* ordered Mg0.5Hg0.5O [R-3m], electrons in the conduction band: r2SCAN+SOC highest power factor normalised by the relaxation time at room temperature 21 ×10¹⁰ W/(m K² s), highest power factor normalised by the relaxation time at 600 K 50 ×10¹⁰ W/(m K² s), highest power factor normalised by the relaxation time at 900 K 82 ×10¹⁰ W/(m K² s)
* La3YSc4O12 [Pm], electrons: HSE06+SOC highest power factor normalised by the relaxation time at room temperature 6.6 ×10¹⁰ W/(m K² s), highest power factor normalised by the relaxation time at 600 K 18 ×10¹⁰ W/(m K² s), highest power factor normalised by the relaxation time at 900 K 27 ×10¹⁰ W/(m K² s)
* Cu2HgS2Se2Si [Fmm2], electrons in the conduction band: HSE06+SOC highest power factor normalised by the relaxation time at room temperature 3.3 ×10¹⁰ W/(m K² s), highest power factor normalised by the relaxation time at 600 K 13 ×10¹⁰ W/(m K² s), highest power factor normalised by the relaxation time at 900 K 26 ×10¹⁰ W/(m K² s)
* chalcopyrite AgAlS2 [I-42d], holes: r2SCAN+SOC highest power factor normalised by the relaxation time at room temperature 30 ×10¹⁰ W/(m K² s), highest power factor normalised by the relaxation time at 600 K 37 ×10¹⁰ W/(m K² s), highest power factor normalised by the relaxation time at 900 K 36 ×10¹⁰ W/(m K² s)
* O3W [Cmcm], holes: r2SCAN+SOC highest power factor normalised by the relaxation time at room temperature 31 ×10¹⁰ W/(m K² s), highest power factor normalised by the relaxation time at 600 K 61 ×10¹⁰ W/(m K² s), highest power factor normalised by the relaxation time at 900 K 86 ×10¹⁰ W/(m K² s)
* AsIn3Te4Zn [P1], holes: r2SCAN+SOC (remark: The undoped crystal's own electrons and holes change the coefficient by 10 μV/K or more up to 10¹⁸ per cm³ at 900 K, and the second set's often at heavier doping and lower temperature too. Those values hang on the gap, and on giving electrons and holes the same relaxation time. r2SCAN usually makes a gap too narrow. HSE06 gives these bands a gap of 1.20 eV) highest power factor normalised by the relaxation time at room temperature 5.7 ×10¹⁰ W/(m K² s), highest power factor normalised by the relaxation time at 600 K 16 ×10¹⁰ W/(m K² s), highest power factor normalised by the relaxation time at 900 K 29 ×10¹⁰ W/(m K² s)
* zincblende BeS [F-43m], holes: HSE06+SOC highest power factor normalised by the relaxation time at room temperature 17 ×10¹⁰ W/(m K² s), highest power factor normalised by the relaxation time at 600 K 51 ×10¹⁰ W/(m K² s), highest power factor normalised by the relaxation time at 900 K 90 ×10¹⁰ W/(m K² s)
* half-Heusler RhSbZr, holes: HSE06+SOC highest power factor normalised by the relaxation time at room temperature 9.2 ×10¹⁰ W/(m K² s), highest power factor normalised by the relaxation time at 600 K 33 ×10¹⁰ W/(m K² s), highest power factor normalised by the relaxation time at 900 K 67 ×10¹⁰ W/(m K² s)
* PSiZn [C2/m], electrons in the conduction band: HSE06+SOC highest power factor normalised by the relaxation time at room temperature 17 ×10¹⁰ W/(m K² s), highest power factor normalised by the relaxation time at 600 K 51 ×10¹⁰ W/(m K² s), highest power factor normalised by the relaxation time at 900 K 89 ×10¹⁰ W/(m K² s)
* CuLaSn [P6_3/mmc], electrons in the conduction band: HSE06+SOC highest power factor normalised by the relaxation time at room temperature 1.4 ×10¹⁰ W/(m K² s), highest power factor normalised by the relaxation time at 900 K 12 ×10¹⁰ W/(m K² s)
* double perovskite O6Sr2TaY, holes: HSE06+SOC (remark: The holes are so heavy that they may hop rather than move in bands, which the calculation assumes) highest power factor normalised by the relaxation time at room temperature 19 ×10¹⁰ W/(m K² s), highest power factor normalised by the relaxation time at 600 K 22 ×10¹⁰ W/(m K² s), highest power factor normalised by the relaxation time at 900 K 26 ×10¹⁰ W/(m K² s)
* Mg2Te3Zn [Cc], electrons in the conduction band: r2SCAN+SOC highest power factor normalised by the relaxation time at room temperature 15 ×10¹⁰ W/(m K² s), highest power factor normalised by the relaxation time at 600 K 40 ×10¹⁰ W/(m K² s), highest power factor normalised by the relaxation time at 900 K 63 ×10¹⁰ W/(m K² s)
* PdRuSb2Zr2 [I-42d], electrons in the conduction band: r2SCAN+SOC (remark: The undoped crystal's own electrons and holes change the coefficient by 10 μV/K or more up to 10¹⁸ per cm³ at 900 K, and the second set's often at heavier doping and lower temperature too. Those values hang on the gap, and on giving electrons and holes the same relaxation time. HSE06 gives these bands a gap of 1.14 eV) highest power factor normalised by the relaxation time at room temperature 7.2 ×10¹⁰ W/(m K² s), highest power factor normalised by the relaxation time at 600 K 19 ×10¹⁰ W/(m K² s), highest power factor normalised by the relaxation time at 900 K 33 ×10¹⁰ W/(m K² s)
* Rb3ZnH5 [I4/mcm], holes: HSE06+SOC highest power factor normalised by the relaxation time at room temperature 4.0 ×10¹⁰ W/(m K² s), highest power factor normalised by the relaxation time at 600 K 10 ×10¹⁰ W/(m K² s), highest power factor normalised by the relaxation time at 900 K 15 ×10¹⁰ W/(m K² s)
* BeCu2S4Si [I-42m], holes: HSE06+SOC highest power factor normalised by the relaxation time at room temperature 9.8 ×10¹⁰ W/(m K² s), highest power factor normalised by the relaxation time at 600 K 34 ×10¹⁰ W/(m K² s), highest power factor normalised by the relaxation time at 900 K 59 ×10¹⁰ W/(m K² s)
* Ca3P2 [C2/m], holes: HSE06+SOC highest power factor normalised by the relaxation time at room temperature 11 ×10¹⁰ W/(m K² s), highest power factor normalised by the relaxation time at 600 K 15 ×10¹⁰ W/(m K² s), highest power factor normalised by the relaxation time at 900 K 18 ×10¹⁰ W/(m K² s)
* KO2Sb [C2/c], electrons in the conduction band: HSE06+SOC highest power factor normalised by the relaxation time at room temperature 3.4 ×10¹⁰ W/(m K² s), highest power factor normalised by the relaxation time at 600 K 9.4 ×10¹⁰ W/(m K² s), highest power factor normalised by the relaxation time at 900 K 17 ×10¹⁰ W/(m K² s)
* BiLu3O3 [C2/m], electrons in the conduction band: HSE06+SOC highest power factor normalised by the relaxation time at room temperature 11 ×10¹⁰ W/(m K² s), highest power factor normalised by the relaxation time at 600 K 17 ×10¹⁰ W/(m K² s), highest power factor normalised by the relaxation time at 900 K 22 ×10¹⁰ W/(m K² s)
* C12H22CaO14 [C2], electrons: r2SCAN+SOC (remark: The electrons are so heavy that they may hop rather than move in bands, which the calculation assumes) highest power factor normalised by the relaxation time at room temperature 4.7 ×10¹⁰ W/(m K² s), highest power factor normalised by the relaxation time at 600 K 5.0 ×10¹⁰ W/(m K² s), highest power factor normalised by the relaxation time at 900 K 4.6 ×10¹⁰ W/(m K² s)
* GeO6Ti2 [P4_2/mnm], electrons in the conduction band: HSE06+SOC highest power factor normalised by the relaxation time at room temperature 7.3 ×10¹⁰ W/(m K² s), highest power factor normalised by the relaxation time at 600 K 20 ×10¹⁰ W/(m K² s), highest power factor normalised by the relaxation time at 900 K 33 ×10¹⁰ W/(m K² s)
* Br3GeRb [Pna2_1], electrons in the conduction band: HSE06+SOC maximum PF/τ at room temperature with a Seebeck coefficient of at least 100 μV/K in magnitude 9.5 ×10¹⁰ W/(m K² s)
* B2 CdO, electrons in the conduction band: r2SCAN+SOC (remark: The undoped crystal's own electrons and holes change the coefficient by 10 μV/K or more up to 10²⁰ per cm³ at 300 K, up to 10²⁰ at 600 K and up to 10²⁰ at 900 K, and the second set's often at heavier doping and lower temperature too. Those values, of which some even have their sign reversed, hang on the overlap, and on giving electrons and holes the same relaxation time. r2SCAN can close a real gap. HSE06 gives these bands no gap) highest power factor normalised by the relaxation time at room temperature 0.45 ×10¹⁰ W/(m K² s), highest power factor normalised by the relaxation time at 600 K 1.7 ×10¹⁰ W/(m K² s), highest power factor normalised by the relaxation time at 900 K 3.6 ×10¹⁰ W/(m K² s)
* Ag2CdSiTe4 [I-42m], holes: r2SCAN+SOC (remark: The undoped crystal's own electrons and holes change the coefficient by 10 μV/K or more up to 10¹⁸ per cm³ at 600 K and up to 10¹⁹ at 900 K, and the second set's often at heavier doping and lower temperature too. Those values, of which some even have their sign reversed, hang on the gap, and on giving electrons and holes the same relaxation time. r2SCAN usually makes a gap too narrow. HSE06 gives these bands a gap of 0.90 eV) highest power factor normalised by the relaxation time at room temperature 9.4 ×10¹⁰ W/(m K² s), highest power factor normalised by the relaxation time at 600 K 28 ×10¹⁰ W/(m K² s), highest power factor normalised by the relaxation time at 900 K 45 ×10¹⁰ W/(m K² s)
* SrCaLaSbO6 [Pc], holes: HSE06+SOC (remark: The holes are so heavy that they may hop rather than move in bands, which the calculation assumes) highest power factor normalised by the relaxation time at room temperature 12 ×10¹⁰ W/(m K² s), highest power factor normalised by the relaxation time at 600 K 14 ×10¹⁰ W/(m K² s)